First-principles data

Q: What does LDA give for TiSnS<sub>2</sub>Se<sub>2</sub> [No. 10]?
A: The unit cell volume (Z = 1) is 126.9 Å³.

Task: estimate the r2SCAN result for NaMgHg<sub>2</sub>F<sub>8</sub> [No. 12].
Answer: unit cell volume 344.2 Å³ and number of atoms in the cell 24